{"compound": "SrTaO2N", "space_group": "#31", "method": "DFT (r2SCAN)", "Pugh ratio (K/G)": 1.62, "longitudinal acoustic velocity [km s⁻¹]": 6.02, "transverse wave speed cT [km s⁻¹]": 3.50, "vm [km s⁻¹]": 3.89, "Debye temperature [K]": 490, "minimum lattice thermal conductivity [W m-1 K-1]": 1.3}
{"compound": "Hf3Zr3GaSb2 (10-10) surface", "space_group": "#189", "system": "Zr termination above Sb", "method": "DFT (r2SCAN)", "E_vac − EF [eV]": 3.71}
{"compound": "Cu5Ge2Se7", "space_group": "#5", "method": "DFT (r2SCAN)", "remark": "metallic, and in good metals electrons carry most of the heat", "Pugh ratio (K/G)": 2.50, "longitudinal acoustic velocity [km s⁻¹]": 4.36, "transverse wave speed cT [km s⁻¹]": 2.23, "vm [km s⁻¹]": 2.50, "Debye temperature [K]": 268, "minimum lattice thermal conductivity [W m-1 K-1]": 0.64}
{"compound": "ordered Hg0.25Cd0.75S", "space_group": "#215", "system": "H_i center, defect formation energy minimized over growth conditions", "method": "r2SCAN+rVV10 with HSE06 band edges", "formation energy at the VBM for charge state +1 [eV]": 0.04, "formation energy at the VBM for charge state 0 [eV]": 1.69, "formation energy at the VBM for charge state -1 [eV]": 3.96}
{"compound": "Ta2MoN3", "space_group": "#189", "system": "dilute Cu solute", "method": "DFT (r2SCAN)", "E_sol(Cu) [eV]": 0.28, "ΔH_sol(Cu) at saturation [eV]": 0.28, "misfit volume of Cu [Å^3]": -2.4, "ΔH_sol(saturation) − ΔH_sol(elemental reference) [eV]": 0.00}
{"compound": "V3P2", "space_group": "#83", "method": "DFT (r2SCAN)", "plasma frequency [eV]": 1.80, "Fermi-surface rms average of vF [×10⁵ m/s]": 1.97, "ρ0λ product [×10⁻¹⁶ Ω m²]": 32.9, "minimum plasma frequency [eV]": 1.68, "maximum Drude plasma frequency [eV]": 2.00, "ρλ product along the best axis [×10⁻¹⁶ Ω m²]": 27.2}
{"compound": "FeCl3F4", "space_group": "#2", "method": "hybrid DFT (HSE06)", "maximum absolute local magnetic moment on Fe (atomic-sphere integration) [μ_B]": 4.03, "maximum absolute local magnetic moment on Cl (atomic-sphere integration) [μ_B]": 0.17, "maximum absolute local magnetic moment on F (atomic-sphere integration) [μ_B]": 0.12}
{"compound": "Sr2RhNi3Sb4", "space_group": "#115", "system": "V_Ni⁰ center (5-fold site), relative to the pure elements, supercell of 30 atoms", "method": "DFT (r2SCAN)", "formation enthalpy [eV]": 0.40}
{"compound": "Ga2GeSe4", "space_group": "Cccm", "method": "DFT (r2SCAN)", "⟨V_Bader⟩(Ga) [Å^3]": 13.5, "⟨V_Bader⟩(Ge) [Å^3]": 20.7, "⟨V_Bader⟩(Se) [Å^3]": 30.0}
{"compound": "TaPt2", "space_group": "I4/mmm", "system": "(110) surface, 9.5 Å film", "method": "AM05", "E_vac − EF [eV]": 4.66}
{"compound": "WBi3", "space_group": "#10", "method": "r2SCAN+rVV10", "volume per atom [Å³ per atom]": 29.6}
{"compound": "Y2AsSe", "space_group": "#123", "method": "DFT (r2SCAN)", "D(EF) [per eV per atom]": 0.31}
{"compound": "BaNb5O8", "space_group": "#83", "method": "DFT (r2SCAN)", "volume per atom [Å³ per atom]": 12.9}
{"compound": "W3SbO12(NO2)", "space_group": "#166", "method": "r2SCAN+U", "magnetic moment per atom [μB/atom]": 0.00}
{"compound": "Hf2TiPt4Sb4", "space_group": "#121", "method": "DFT (r2SCAN)", "Hf 5d electron count per atom (filled states)": 3.0, "VBM-referenced center of mass of the occupied Hf 5d partial DOS [eV]": -2.99, "Ti 3d electron count per atom (filled states)": 2.8, "VBM-referenced center of mass of the occupied Ti 3d partial DOS [eV]": -2.03, "Pt 5d electron count per atom (filled states)": 8.9, "VBM-referenced center of mass of the occupied Pt 5d partial DOS [eV]": -4.09}
{"compound": "Ni2CuGe4", "space_group": "#166", "method": "DFT (r2SCAN)", "ρλ figure of merit along the worst transport axis [×10⁻¹⁶ Ω m²]": 21.6}